Simulation summary

Pt6NiCr (P4/mmm) | r2SCAN + SOC | magnetic anisotropy constant: 1.14 MJ/m³ | magnetic anisotropy energy: 0.42 meV per magnetic atom